InSn3I8 [R-3m] / r2SCAN+rVV10 / orbital-resolved DOS at EF for In 5s (eV⁻¹ per In atom): 0.54 / orbital-resolved DOS at EF for In 5p (eV⁻¹ per In atom): 0.002 / orbital-resolved DOS at EF for Sn 5s (eV⁻¹ per Sn atom): 0.003 / orbital-resolved DOS at EF for Sn 5p (eV⁻¹ per Sn atom): 0.008 / orbital-resolved DOS at EF for I 5p (eV⁻¹ per I atom): 0.087
Sn3Si5C6Ge2 [R3m] / HSE / electronic density of states near the Fermi level (within about 0.4 eV): 0.104 states/eV per atom
Sr2InNbO6 [P21/c], Sr vacancy / HSE / (+/2+) level's depth below the conduction band minimum: 4.44 eV
MoPt [Pmma] / BLYP / mean atomic volume: 16.1 Å^3/atom
BaAg2S2 [P-3m1] / r²SCAN / bulk modulus divided by modulus of rigidity: 2.87 / longitudinal wave velocity: 3.76 km/s / transverse sound velocity: 1.83 km/s / Debye sound velocity vD: 2.06 km/s / Debye temperature θD: 212 K / lower limit of lattice thermal conductivity: 0.50 W/(m·K)
TaV2N3 [P4/mmm] / HSE (remark: without LO-TO splitting) / ω_max(Γ): 707 cm⁻¹
(100) CaPtAl surface [Pnma], thickness t = 14.2 Å / HSEsol (remark: doubtful: it includes the strain energy of another functional's geometry) / surface energy: 1.33 J/m^2
Y5SnTe5 [C2/m] / r2SCAN+rVV10 / Sn-site Vzz: 3.68 ×10²¹ V/m² / EFG asymmetry parameter η at the Sn site: 0.05
In2AlN3 [P3m1], ε_[0001] = +1%, uniaxial / GGA-PBEsol (remark: doubtful: the gap is so narrow that the bands may be inverted) / harmonic mean of the directional hole effective masses: 0.191 m_0
Cs2H2As2O7 [C2/c] / r²SCAN / H–O nearest-neighbor distance: 1.02 Å / As–O nearest-neighbor distance: 1.64 Å / Cs–O nearest-neighbor distance: 3.06 Å
Ta3MoCr8 [P3m1] / r²SCAN / reflectance at 450 nm: 64 % / reflectance at 550 nm: 61 % / reflectance at 633 nm: 60 % / reflectance at 650 nm: 60 %
MgCN2 [P63/mmc], +4.5% shear strain between [1-100] and [0001] / r²SCAN / average nearest-neighbor distance: 1.466 Å / shortest C–neighbor distance in the first coordination shell: 1.223 Å / largest C–ligand distance in the first coordination shell: 1.223 Å